Within r²SCAN, MgCdBe2S4 (P2221) is found to have an E_f of -1.18 eV/atom.
Within r2SCAN+U, BiPuO₄ (I4₁/amd, tetragonal) is found to have an E_f of -2.34 eV/atom.
Within r²SCAN, MgSn₃Sb₄ (Pm3̄m, cubic) is found to have an E_f of -0.02 eV/atom.
Within MACE-MPA-0 (machine-learned potential), La₂ZnAgGe₂ (P6̄m2, hexagonal) is found to have an E_f of -0.67 eV/atom.
NbS₃ (Cmcm, orthorhombic) was studied in DFT-LDA (remark: doubtful: it includes the strain energy of another functional's geometry), where its E_f equals -1.02 eV/atom.
Within r²SCAN, Hf₂Se (P6₃/mmc, hexagonal) is found to have an E_f of -0.93 eV/atom.
RbLi₂OsCl₈ (P1̄, triclinic) was studied in r2SCAN+rVV10, where its E_f equals -1.41 eV/atom.
Within r²SCAN, Pd₇In (I4/mmm, tetragonal) is found to have an E_f of -0.25 eV/atom.
LaAgOS (P4/nmm) was studied in r²SCAN, where its E_f equals -2.23 eV/atom.
Within B3LYP, spinel-type K₂Cd(CN)₄ is found to have an E_f of -0.19 eV/atom.
Within r²SCAN, La₅RhAu₂N (Cmc2₁, orthorhombic) is found to have an E_f of -0.93 eV/atom.
Within r²SCAN, Hg₄CdSe₅ (I4̄m2, tetragonal) is found to have an E_f of -0.35 eV/atom.
Fe2Co7Pt3 (Cm) was studied in SevenNet-0 (machine-learned potential), where its E_f equals -0.02 eV/atom.